## C6H6AlIO2 (P-1), at 1 GPa
SevenNet-0+D3(BJ) (machine-learned potential) results
volume per atom: 11 Å^3/atom

## Ba2ScGaSe5 (Cmc21, no. 36), absolute temperature 300 K
r²SCAN+rVV10 results
κ_lat: 1.9 W/mK
isotope-pure lattice thermal conductivity (LTC): 2.0 W/mK
κ_lat (grain size 100 nm): 1.4 W/mK
thermal diffusivity of the lattice: 1.4 mm²/s
ρc_v: 1.42 MJ/(m³ K)
heat-capacity-weighted phonon–phonon linewidth in per cent of frequency: 1.6

## Zr6PdGe2 (P-62m, no. 189)
r²SCAN results
second-order elastic constant C11: 211 GPa
second-order elastic constant C12: 84.6 GPa
second-order elastic constant C13: 89.2 GPa
second-order elastic constant C33: 173 GPa
second-order elastic constant C44: 67.8 GPa

## K3In3RuO8 (R-3m, no. 166)
r²SCAN shifted to the HSE06 gap results
calculated absorption onset energy minus bandgap: 0.00 eV
E_onset (direct absorption, α = 10/μm): 1.91 eV
direct-transition absorption coefficient α(589 nm): 2.3 per μm
η_max of an ideal 0.5 μm thick solar cell (direct transitions only): 10.6 %

## Ca2Ru5B4 (Fmmm, no. 69)
r²SCAN results
magnetization M: 0.0 Bohr magnetons per atom

## V2MoIn (P4/mmm, no. 123)
r²SCAN results
real relative permittivity (n² − k²) at 633 nm: 16
imaginary dielectric function ε2(633 nm): 31

## La5GdO8 (P3m1)
r²SCAN results
max. atomic moment: 6.90 μ_B
magnetization: 0.00 T
E(lowest non-FM order) − E(FM): -25 meV per magnetic atom

## ZnMnO(AsO4) (Pnma, no. 62)
r²SCAN+U results
remark: without LO-TO splitting
highest-frequency Γ mode without LO–TO splitting: 907 cm^-1

## Ni2MnSi (P4/mmm, no. 123)
r²SCAN results
magnetization M: 0.0 Bohr magnetons per atom

## interface between Ti2Ga and GaN (10-10)
r²SCAN results
interfacial energy: -0.60 J/m^2

## Mn2RhCu (Pmm2, no. 25)
r²SCAN results
spectral position of the reflectivity minimum: 460 nm
reflectivity at the dip wavelength: 55 %

## BeGeN2 (Pna21, no. 33)
r²SCAN results
Kurtz–Perry effective second-harmonic generation coefficient dKP: 2.01 pm/V
d_max for E(2ω) ∥ E(ω): 3.14 pm/V
Miller's ratio: 0.033 pm/V

## amorphous La60Zr40 oxide
r²SCAN+rVV10 results
remark: a learned potential made the glass
κ_min (Cahill-Pohl, 300 K): 0.84 W/mK
high-temperature amorphous limit of thermal conductivity (Cahill–Pohl): 0.93 W/mK
longitudinal acoustic velocity: 5.03 km/s
transverse speed of sound: 2.58 km/s

## Sc2O3 (R-3c), (10-11) surface, ending in O over Sc
r²SCAN results
surface energy γ: 1.9 J/m^2

## C8H14F3PS (P-1)
HSE results
calculated minimum direct band gap: 5.28 eV
calculated E_gap with SO coupling: 5.24 eV

## Al-for-Si substitution at the abrupt interface of SiO2 with (111)-oriented Si, 1.95×10¹⁴ atoms/cm²
r²SCAN results
remark: a nearly equal site gives another shift; a lone dopant may differ; an idealized interface; this method failed its lab check
impurity energy at the interface relative to the Si interior: -0.81 eV

## AuTaS2 (P-6m2, no. 187)
r²SCAN results
5d-projected electron count per Au site in the occupied bands: 9.6
mean energy of the filled gold 5d states measured from the Fermi level: -4.26 eV
5d-projected electron count per Ta site in the occupied bands: 4.1
mean energy of the filled tantalum 5d states measured from the Fermi level: -3.56 eV
3p-projected electron count per S site in the occupied bands: 4.5
mean energy of the filled sulfur 3p states measured from the Fermi level: -4.90 eV

## Sc3GaN (Pm-3m, no. 221)
r²SCAN results
R(450 nm): 56 %
R(550 nm): 45 %
R(633 nm): 57 %
R(650 nm): 57 %

## NiTi2S4(100) (C2/m, no. 12), terminated by half a layer of Ni, with 2 S beneath
r²SCAN results
Δz of surface Ni (positive away from the slab center): -0.64 angstrom

## amorphous Hf0.5Si0.5O1.22N0.52 on 4H-SiC
r²SCAN with hybrid band edges results
remark: a learned potential made the glass; this method failed a lab check: barrier for electrons
CBO (Hf0.5Si0.5O1.22N0.52 − 4H-SiC): 1.00 eV

## Ca4BaTe5 (I4/mmm, no. 139)
GGA-PBEsol results
frequency of the lowest Γ-point optical mode (negative values denote imaginary frequencies): 30.17 cm^-1

## orthorhombic CsO (011) covered by monoclinic VS4 (11-1)
r²SCAN+rVV10 results
work of interfacial separation: 0.271 J/m^2
shortest interatomic distance across the interface: 3.43 angstrom
interface dipole potential: 2.31 eV

## Ca2NiIO6 (P21/c)
HSE results
calculated energy band gap: 0.1 eV

## melt-quenched amorphous Ga2O3, Ti at the Ga position, averaged over sites, EF = E_VBM, μ_Ti from ω-Ti, μ_Ga from α-Ga
r²SCAN results
remark: the same calculation in HSE06 failed its lab check; a learned potential made the glass; only 3 of 6 sites gave a value
defect formation energy E_f in the 0 charge state: -2.35 eV

## K2B10O14(OH)4·H2O (P-1)
r²SCAN results
enthalpy of formation: -2.2 eV/atom

## Na2Ag3Br8 (C2/m)
r²SCAN+rVV10 results
plasma frequency: 1.94 eV
rms electron group velocity at EF: 2.76 ×10⁵ m/s
bulk resistivity × electron mean free path: 38.9 ×10⁻¹⁶ Ω m²
smallest principal plasma frequency: 0.17 eV
max. plasma freq.: 2.38 eV
ρ × λ (best axis): 22.3 ×10⁻¹⁶ Ω m²

## Cu4Hf2Se5S (Pm, no. 6)
r²SCAN results
electron band mass: 0.79 m_e

## MgBeSe2 (I-42d, no. 122), missing Be atom, at the allowed chemical potentials that minimize its formation energy
r²SCAN with HSE06 band edges results
E_form (EF at midgap): 1.12 eV

## CdGaCl4 (P-1, no. 2)
HSE results
calculated energy band gap: 3.7 eV

## HfFeSn (Cmcm, no. 63)
r²SCAN results
(ρλ)_max (worst transport axis): 36.7 ×10⁻¹⁶ Ω m²

## Hf24Zr8N (C2, no. 5), spin-unpolarized
r²SCAN results
enthalpy of formation: -0.1 eV/atom

## Hf3ZrO8 (P1, no. 1), neutral missing Zr atom, Zr-rich limit
r²SCAN results
energy of formation with atoms fixed at their unrelaxed positions: 18.51 eV
net magnetic moment change Δμ: 2 μ_B